- intermetallic Fe₅Sn (P3̄m1): r2SCAN meta-GGA average volume per atom 13.2 Å³/atom
- DyPdBi (F-43m): r2SCAN meta-GGA average volume per atom 24.7 Å³/atom
- Fe₆OF₁₁ (Cm): r2SCAN+U average volume per atom 12.0 Å³/atom
- intermetallic ThCu₅Al₇ (Imm2): r2SCAN meta-GGA average volume per atom 15.1 Å³/atom